- monoclinic Sc6Ir2O (No. 14): DFT-r2SCAN heat of formation -1.29 eV per atom